Simulation summary

We ran r2SCAN on gallium selenate (Ga$_2$(SeO$_4$)$_3$) in R-3, no. 148 and found that its isochoric heat capacity (50 K) is 51 J/(mol K), its isochoric heat capacity (100 K) is 133 J/(mol K), its isochoric heat capacity (200 K) is 241 J/(mol K), its isochoric heat capacity (298 K) is 303 J/(mol K), its isochoric heat capacity (600 K) is 379 J/(mol K) and its isochoric heat capacity (1000 K) is 406 J/(mol K).
We ran r2SCAN on Sm$_3$Cu$_3$Sb$_4$ in I-43d, no. 220 and found that its isochoric heat capacity (50 K) is 104 J/(mol K), its isochoric heat capacity (100 K) is 191 J/(mol K), its isochoric heat capacity (200 K) is 232 J/(mol K), its isochoric heat capacity (298 K) is 242 J/(mol K), its isochoric heat capacity (600 K) is 247 J/(mol K) and its isochoric heat capacity (1000 K) is 249 J/(mol K).
When La$_2$(CN$_2$)$_3$ in C2/m, no. 12 is calculated with r2SCAN, the isochoric heat capacity (50 K) is 36 J/(mol K), the isochoric heat capacity (100 K) is 94 J/(mol K), the isochoric heat capacity (200 K) is 154 J/(mol K), the isochoric heat capacity (298 K) is 185 J/(mol K), the isochoric heat capacity (600 K) is 228 J/(mol K) and the isochoric heat capacity (1000 K) is 251 J/(mol K).
We ran r2SCAN on barium tetraphosphate (Ba$_3$P$_4$O$_{13}$) in P-1, no. 2 and found that its isochoric heat capacity (50 K) is 86 J/(mol K), its isochoric heat capacity (100 K) is 170 J/(mol K), its isochoric heat capacity (200 K) is 272 J/(mol K), its isochoric heat capacity (298 K) is 336 J/(mol K), its isochoric heat capacity (600 K) is 432 J/(mol K) and its isochoric heat capacity (1000 K) is 470 J/(mol K).
We ran r2SCAN on BaSbO$_2$Cl in Cmcm, no. 63 and found that its isochoric heat capacity (50 K) is 34.5 J/(mol K), its isochoric heat capacity (100 K) is 65.5 J/(mol K), its isochoric heat capacity (200 K) is 95.5 J/(mol K), its isochoric heat capacity (298 K) is 108.5 J/(mol K), its isochoric heat capacity (600 K) is 120.0 J/(mol K) and its isochoric heat capacity (1000 K) is 123.0 J/(mol K).
We ran r²SCAN+rVV10 on BaLaAgTe$_2$Se in Cmcm, no. 63 and found that its isochoric heat capacity (50 K) is 82.8 J/(mol K), its isochoric heat capacity (100 K) is 125.4 J/(mol K), its isochoric heat capacity (200 K) is 142.8 J/(mol K), its isochoric heat capacity (298 K) is 146.4 J/(mol K), its isochoric heat capacity (600 K) is 148.8 J/(mol K) and its isochoric heat capacity (1000 K) is 149.4 J/(mol K).
When MgFeRhO$_4$ in P4$_1$22, no. 91 is calculated with r²SCAN+U, the isochoric heat capacity (50 K) is 11.2 J/(mol K), the isochoric heat capacity (100 K) is 40.6 J/(mol K), the isochoric heat capacity (200 K) is 97.3 J/(mol K), the isochoric heat capacity (298 K) is 129.5 J/(mol K), the isochoric heat capacity (600 K) is 161.0 J/(mol K) and the isochoric heat capacity (1000 K) is 169.4 J/(mol K).
When RbCuC$_2$ in P4/mmm, no. 123 is calculated with r2SCAN, the isochoric heat capacity (50 K) is 34.0 J/(mol K), the isochoric heat capacity (100 K) is 51.2 J/(mol K), the isochoric heat capacity (200 K) is 70.4 J/(mol K), the isochoric heat capacity (298 K) is 79.6 J/(mol K), the isochoric heat capacity (600 K) is 89.6 J/(mol K) and the isochoric heat capacity (1000 K) is 94.4 J/(mol K).
When MgSe$_2$ in Pnnm, no. 58 is calculated with r2SCAN, the isochoric heat capacity (50 K) is 23.1 J/(mol K), the isochoric heat capacity (100 K) is 47.1 J/(mol K), the isochoric heat capacity (200 K) is 65.1 J/(mol K), the isochoric heat capacity (298 K) is 70.2 J/(mol K), the isochoric heat capacity (600 K) is 73.5 J/(mol K) and the isochoric heat capacity (1000 K) is 74.4 J/(mol K).
We ran r2SCAN on Cu2WO5 in C2/m and found that its isochoric heat capacity (50 K) is 36.0 J/(mol K), its isochoric heat capacity (100 K) is 77.6 J/(mol K), its isochoric heat capacity (200 K) is 127.2 J/(mol K), its isochoric heat capacity (298 K) is 153.6 J/(mol K), its isochoric heat capacity (600 K) is 183.2 J/(mol K) and its isochoric heat capacity (1000 K) is 193.6 J/(mol K).
We ran r²SCAN+rVV10 on Ca3SbP in Pnma and found that its isochoric heat capacity (50 K) is 41.5 J/(mol K), its isochoric heat capacity (100 K) is 80.5 J/(mol K), its isochoric heat capacity (200 K) is 109.5 J/(mol K), its isochoric heat capacity (298 K) is 117.0 J/(mol K), its isochoric heat capacity (600 K) is 123.0 J/(mol K) and its isochoric heat capacity (1000 K) is 124.0 J/(mol K).
When B1 cesium hydride (CsH) is calculated with r²SCAN+rVV10, the isochoric heat capacity (50 K) is 21.8 J/(mol K), the isochoric heat capacity (100 K) is 24.8 J/(mol K), the isochoric heat capacity (200 K) is 32.8 J/(mol K), the isochoric heat capacity (298 K) is 39.2 J/(mol K), the isochoric heat capacity (600 K) is 46.6 J/(mol K) and the isochoric heat capacity (1000 K) is 48.6 J/(mol K). When CsH (Fm-3m) is measured, the heat capacity is 40.6 J/(mol K) (298 K).
When Au$_3$F$_8$ in P2$_1$/c, no. 14 is calculated with r²SCAN+rVV10, the isochoric heat capacity (50 K) is 70 J/(mol K), the isochoric heat capacity (100 K) is 130 J/(mol K), the isochoric heat capacity (200 K) is 198 J/(mol K), the isochoric heat capacity (298 K) is 231 J/(mol K), the isochoric heat capacity (600 K) is 262 J/(mol K) and the isochoric heat capacity (1000 K) is 270 J/(mol K).
We ran r²SCAN+U on CaMoSbO$_6$ in C2/c, no. 15 and found that its isochoric heat capacity (50 K) is 26.1 J/(mol K), its isochoric heat capacity (100 K) is 67.5 J/(mol K), its isochoric heat capacity (200 K) is 131.4 J/(mol K), its isochoric heat capacity (298 K) is 168.3 J/(mol K), its isochoric heat capacity (600 K) is 207.0 J/(mol K) and its isochoric heat capacity (1000 K) is 217.8 J/(mol K).
We ran r²SCAN+rVV10 on C$_3$H$_5$NS$_2$ in P-1, no. 2 and found that its isochoric heat capacity (50 K) is 35 J/(mol K), its isochoric heat capacity (100 K) is 58 J/(mol K), its isochoric heat capacity (200 K) is 84 J/(mol K), its isochoric heat capacity (298 K) is 110 J/(mol K), its isochoric heat capacity (600 K) is 173 J/(mol K) and its isochoric heat capacity (1000 K) is 214 J/(mol K).
When silver tungsten sulfide (Ag$_2$WS$_4$) in P-42m, no. 111 is calculated with r²SCAN+rVV10, the isochoric heat capacity (50 K) is 58.1 J/(mol K), the isochoric heat capacity (100 K) is 100.1 J/(mol K), the isochoric heat capacity (200 K) is 142.1 J/(mol K), the isochoric heat capacity (298 K) is 157.5 J/(mol K), the isochoric heat capacity (600 K) is 170.1 J/(mol K) and the isochoric heat capacity (1000 K) is 172.9 J/(mol K).
We ran r2SCAN on langasite-type BNGS (Ba3Ga3NbSi2O14) and found that its isochoric heat capacity (50 K) is 87 J/(mol K), its isochoric heat capacity (100 K) is 198 J/(mol K), its isochoric heat capacity (200 K) is 340 J/(mol K), its isochoric heat capacity (298 K) is 423 J/(mol K), its isochoric heat capacity (600 K) is 522 J/(mol K) and its isochoric heat capacity (1000 K) is 552 J/(mol K).
When Sr$_2$MgBiSb in Cmc2$_1$, no. 36 is calculated with r²SCAN+rVV10, the isochoric heat capacity (50 K) is 61.0 J/(mol K), the isochoric heat capacity (100 K) is 97.5 J/(mol K), the isochoric heat capacity (200 K) is 116.0 J/(mol K), the isochoric heat capacity (298 K) is 120.5 J/(mol K), the isochoric heat capacity (600 K) is 123.5 J/(mol K) and the isochoric heat capacity (1000 K) is 124.5 J/(mol K).
When CaFeGaO4 in Cmcm is calculated with r²SCAN+U, the isochoric heat capacity (50 K) is 18.9 J/(mol K), the isochoric heat capacity (100 K) is 53.9 J/(mol K), the isochoric heat capacity (200 K) is 105.7 J/(mol K), the isochoric heat capacity (298 K) is 133.7 J/(mol K), the isochoric heat capacity (600 K) is 162.4 J/(mol K) and the isochoric heat capacity (1000 K) is 170.1 J/(mol K).
We ran r2SCAN on sodium trithiocarbonate (Na$_2$CS$_3$) in C2/c, no. 15 and found that its isochoric heat capacity (50 K) is 44.4 J/(mol K), its isochoric heat capacity (100 K) is 81.0 J/(mol K), its isochoric heat capacity (200 K) is 110.4 J/(mol K), its isochoric heat capacity (298 K) is 124.2 J/(mol K), its isochoric heat capacity (600 K) is 141.0 J/(mol K) and its isochoric heat capacity (1000 K) is 146.4 J/(mol K).
When Sr$_3$YFeO$_6$ in R-3c, no. 167 is calculated with r²SCAN+U, the isochoric heat capacity (50 K) is 40 J/(mol K), the isochoric heat capacity (100 K) is 111 J/(mol K), the isochoric heat capacity (200 K) is 196 J/(mol K), the isochoric heat capacity (298 K) is 232 J/(mol K), the isochoric heat capacity (600 K) is 263 J/(mol K) and the isochoric heat capacity (1000 K) is 270 J/(mol K).
We ran r2SCAN on La$_3$In$_5$O$_{12}$ in Ia-3d, no. 230 and found that its isochoric heat capacity (50 K) is 84 J/(mol K), its isochoric heat capacity (100 K) is 198 J/(mol K), its isochoric heat capacity (200 K) is 342 J/(mol K), its isochoric heat capacity (298 K) is 410 J/(mol K), its isochoric heat capacity (600 K) is 472 J/(mol K) and its isochoric heat capacity (1000 K) is 488 J/(mol K).
When ZnInGaTe2Se2 in P1 is calculated with r²SCAN+rVV10, the isochoric heat capacity (50 K) is 72.1 J/(mol K), the isochoric heat capacity (100 K) is 126.0 J/(mol K), the isochoric heat capacity (200 K) is 158.9 J/(mol K), the isochoric heat capacity (298 K) is 167.3 J/(mol K), the isochoric heat capacity (600 K) is 172.9 J/(mol K) and the isochoric heat capacity (1000 K) is 173.6 J/(mol K).
When Fe$_3$B$_2$ in P4/mbm, no. 127 is calculated with r2SCAN, the isochoric heat capacity (50 K) is 6.0 J/(mol K), the isochoric heat capacity (100 K) is 32.5 J/(mol K), the isochoric heat capacity (200 K) is 74.5 J/(mol K), the isochoric heat capacity (298 K) is 95.5 J/(mol K), the isochoric heat capacity (600 K) is 116.0 J/(mol K) and the isochoric heat capacity (1000 K) is 121.5 J/(mol K).
We ran r2SCAN on CaAl$_2$Ge$_2$O$_8$ in P-3, no. 147 and found that its isochoric heat capacity (50 K) is 31 J/(mol K), its isochoric heat capacity (100 K) is 91 J/(mol K), its isochoric heat capacity (200 K) is 174 J/(mol K), its isochoric heat capacity (298 K) is 225 J/(mol K), its isochoric heat capacity (600 K) is 289 J/(mol K) and its isochoric heat capacity (1000 K) is 311 J/(mol K).
We ran r2SCAN on Ge$_3$(PO$_4$)F$_3$ in P1, no. 1 and found that its isochoric heat capacity (50 K) is 64 J/(mol K), its isochoric heat capacity (100 K) is 116 J/(mol K), its isochoric heat capacity (200 K) is 178 J/(mol K), its isochoric heat capacity (298 K) is 211 J/(mol K), its isochoric heat capacity (600 K) is 251 J/(mol K) and its isochoric heat capacity (1000 K) is 265 J/(mol K).
We ran r2SCAN on Ba3MgSb2O9 in P63/mmc and found that its isochoric heat capacity (50 K) is 68 J/(mol K), its isochoric heat capacity (100 K) is 148 J/(mol K), its isochoric heat capacity (200 K) is 250 J/(mol K), its isochoric heat capacity (298 K) is 300 J/(mol K), its isochoric heat capacity (600 K) is 351 J/(mol K) and its isochoric heat capacity (1000 K) is 366 J/(mol K).
We ran r²SCAN+U on K3Co2F7 in C2 and found that its isochoric heat capacity (50 K) is 67 J/(mol K), its isochoric heat capacity (100 K) is 161 J/(mol K), its isochoric heat capacity (200 K) is 241 J/(mol K), its isochoric heat capacity (298 K) is 269 J/(mol K), its isochoric heat capacity (600 K) is 292 J/(mol K) and its isochoric heat capacity (1000 K) is 296 J/(mol K).
We ran r2SCAN on Ba$_4$Nb$_2$WO$_{12}$ in R3m, no. 160 and found that its isochoric heat capacity (50 K) is 87 J/(mol K), its isochoric heat capacity (100 K) is 196 J/(mol K), its isochoric heat capacity (200 K) is 319 J/(mol K), its isochoric heat capacity (298 K) is 380 J/(mol K), its isochoric heat capacity (600 K) is 445 J/(mol K) and its isochoric heat capacity (1000 K) is 462 J/(mol K).
When SmPd2Al3 intermetallic in P6/mmm, hexagonal is calculated with r2SCAN, the isochoric heat capacity (50 K) is 42.0 J/(mol K), the isochoric heat capacity (100 K) is 89.4 J/(mol K), the isochoric heat capacity (200 K) is 126.6 J/(mol K), the isochoric heat capacity (298 K) is 138.0 J/(mol K), the isochoric heat capacity (600 K) is 146.4 J/(mol K) and the isochoric heat capacity (1000 K) is 148.8 J/(mol K).
When Ba$_3$Si$_2$P$_4$ in C2/c, no. 15 is calculated with r²SCAN+rVV10, the isochoric heat capacity (50 K) is 67.5 J/(mol K), the isochoric heat capacity (100 K) is 126.0 J/(mol K), the isochoric heat capacity (200 K) is 181.8 J/(mol K), the isochoric heat capacity (298 K) is 202.5 J/(mol K), the isochoric heat capacity (600 K) is 218.7 J/(mol K) and the isochoric heat capacity (1000 K) is 222.3 J/(mol K).
We ran r2SCAN on BGGS (BaGa$_2$GeS$_6$) in P1, no. 1 and found that its isochoric heat capacity (50 K) is 70 J/(mol K), its isochoric heat capacity (100 K) is 133 J/(mol K), its isochoric heat capacity (200 K) is 199 J/(mol K), its isochoric heat capacity (298 K) is 223 J/(mol K), its isochoric heat capacity (600 K) is 242 J/(mol K) and its isochoric heat capacity (1000 K) is 247 J/(mol K).